Calculated properties

| crystal | symmetry | method | abs(ms) on Pa (SOC, no 4f moments) [μ_B] | net non-4f spin moment including spin–orbit interaction [μB per formula unit] |
|---|---|---|---|---|
| Cs3Pm3PaS8 | R-3m, No. 166 | r²SCAN+rVV10 | 0.88 | 0.95 |
| K3Nd3PaS8 | R-3m, No. 166 | r²SCAN+rVV10 | 0.86 | 0.95 |